When Bi2O2S (space group Pnnm) is calculated with DFT-HSE06, the cell volume per atom is 17.9 A^3/atom.